r2SCAN meta-GGA predicts that CaMgNi4 [F-43m] has a crystal density of 5.93 g/cc, a decomposition energy (negative if stable) of 7 meV/atom, a cohesive energy E$_{c}$ of 3.86 eV atom⁻¹ and a total DOS at the Fermi energy of 0.71 per eV per atom.
r2SCAN+rVV10 predicts that Al$_{2}$SiS [I$\bar{4}$2d] has a crystal density of 2.20 g/cc, a decomposition energy (negative if stable) of 92 meV/atom and a cohesive energy E$_{c}$ of 4.28 eV atom⁻¹.
r2SCAN+rVV10 predicts that PdZrF$_{8}$ [P4/mmm] has a crystal density of 4.57 g/cc, a decomposition energy (negative if stable) of 297 meV/atom, a cohesive energy E$_{c}$ of 4.19 eV atom⁻¹ and a total DOS at the Fermi energy of 0.17 per eV per atom.
r2SCAN+rVV10 gives amorphous Ga$_{0.52}$Ge$_{0.28}$Si$_{0.2}$O$_{1.74}$ (remark: a learned potential made the glass) a volumetric mass density of 4.08 g/cc.
HSE06 hybrid DFT gives La$_{4}$Te$_{2}$Se$_{2}$HF$_{3}$ [Cm] a crystal density of 6.353 g/cc, a ⟨d$_{NN}$⟩ of 2.692 angstrom, a unit cell dimension a of 18.85 angstrom, a unit-cell edge length b of 4.219 angstrom, a lattice parameter c of 7.324 angstrom and a β angle of the conventional unit cell of 112.8 deg.
r2SCAN meta-GGA gives Co$_{0.74}$B$_{0.26}$ glass (remark: a learned potential made the glass) a volumetric mass density of 8.21 g/cc.
r2SCAN+rVV10 predicts that amorphous Al$_{0.55}$Hf$_{0.45}$O$_{1.72}$ (remark: a learned potential made the glass) has a volumetric mass density of 6.49 g/cc.
r2SCAN+rVV10 gives Sc$_{2}$SnTe$_{5}$ [C2/m] a crystal density of 5.55 g/cc, a decomposition energy (negative if stable) of 49 meV/atom, a cohesive energy E$_{c}$ of 3.98 eV atom⁻¹ and a total DOS at the Fermi energy of 0.18 per eV per atom.
DFT (PBEsol) gives GaBP$_{2}$ [P3m1] a crystal density of 3.798 g/cc, a ⟨d$_{NN}$⟩ of 2.095 angstrom, a unit cell dimension a of 3.490 angstrom, a lattice parameter c of 11.81 angstrom and a B-site bond length averaged over the 4 nearest neighbours of 2.076 angstrom.
r2SCAN meta-GGA gives NbVC$_{2}$ [Pmmn] (4/4 superlattice) a crystal density of 6.869 g/cc, a ⟨d$_{NN}$⟩ of 2.128 angstrom, a unit cell dimension a of 3.055 angstrom, a unit-cell edge length b of 4.361 angstrom, a lattice parameter c of 12.19 angstrom and an average distance d$_{avg}$ from Nb to the 6 nearest atoms of 2.205 angstrom.
r2SCAN meta-GGA gives AuBiIn [F-43m] a crystal density of 10.81 g/cc, a ⟨d$_{NN}$⟩ of 2.962 angstrom, a unit cell dimension a of 6.841 angstrom and a Bi-site bond length averaged over the 4 nearest neighbours of 2.962 angstrom.
r2SCAN+rVV10 gives amorphous As18Ge14Se68 (remark: a learned potential made the glass) a mass per unit volume of 4.219 g/cc, an E-modulus of 13.313 GPa, an average coordination number of 2.460, a mean nearest-neighbour bond distance of 2.398 angstrom and a formation energy per atom (E$_{form}$) of -0.099 eV atom⁻¹.
r2SCAN meta-GGA gives LiAlGeSi6As2 [P3m1] a crystal density of 3.05 g/cc, a decomposition energy (negative if stable) of 46 meV/atom and a cohesive energy E$_{c}$ of 4.08 eV atom⁻¹.
r2SCAN meta-GGA gives Y$_{2}$TeSe$_{3}$ [P$\bar{4}$m2] a crystal density of 6.105 g/cc, a ⟨d$_{NN}$⟩ of 2.930 angstrom, an average distance d$_{avg}$ from Te to the 5 nearest atoms of 3.004 angstrom and an average distance d$_{avg}$ from Se to the 5 nearest atoms of 3.015 angstrom.
r2SCAN meta-GGA gives Co$_{0.83}$Zr$_{0.17}$ glass (remark: a learned potential made the glass) a volumetric mass density of 8.39 g/cc.
r2SCAN meta-GGA gives Cs2EuO2 [P-1] a crystal density of 4.98 g/cc, a decomposition energy (negative if stable) of 14 meV/atom, a cohesive energy E$_{c}$ of 3.81 eV atom⁻¹ and a total DOS at the Fermi energy of 0.73 per eV per atom.
r2SCAN meta-GGA gives Sc$_{2}$Ti$_{2}$O$_{7}$ [C2/m] a crystal density of 3.43 g/cc and a cohesive energy E$_{c}$ of 6.95 eV atom⁻¹.
r2SCAN meta-GGA gives Sc$_{2}$ZrTaN$_{5}$ [Cm] a crystal density of 6.41 g/cc, a decomposition energy (negative if stable) of 36 meV/atom and a cohesive energy E$_{c}$ of 6.86 eV atom⁻¹.
r2SCAN+rVV10 predicts that amorphous B$_{0.58}$Si$_{0.35}$Al$_{0.07}$O$_{1.68}$ (remark: a learned potential made the glass) has a mass per unit volume of 2.021 g/cc, an E-modulus of 37.000 GPa, an average coordination number of the cations of 3.419, a mean nearest-neighbour bond distance of 1.499 angstrom and a formation energy per atom (E$_{form}$) of -2.721 eV atom⁻¹.
r2SCAN meta-GGA predicts that Sc$_{5}$Te$_{2}$ [Cmcm] has a crystal density of 4.94 g/cc, a decomposition energy (negative if stable) of 47 meV/atom, a cohesive energy E$_{c}$ of 4.27 eV atom⁻¹ and a total DOS at the Fermi energy of 0.77 per eV per atom.
r2SCAN meta-GGA predicts that CaHF (calcium fluoride hydride) [Pmmn] has a crystal density of 2.477 g/cc, a ⟨d$_{NN}$⟩ of 2.354 angstrom, a unit cell dimension a of 3.850 angstrom, a unit-cell edge length b of 3.850 angstrom, a lattice parameter c of 5.435 angstrom and a Ca-site bond length averaged over the 6 nearest neighbours of 2.354 angstrom.
r2SCAN+rVV10 gives Ba5TeS4 [R-3m] a crystal density of 4.52 g/cc, a decomposition energy (negative if stable) of 19 meV/atom and a cohesive energy E$_{c}$ of 4.94 eV atom⁻¹.
r2SCAN meta-GGA gives CeRh$_{2}$Ge$_{2}$ [I4/mmm] a crystal density of 8.96 g/cc.
r2SCAN meta-GGA predicts that Ba$_{2}$Zn$_{3}$In$_{4}$Ga [P$\bar{4}$m2] has a crystal density of 6.48 g/cc.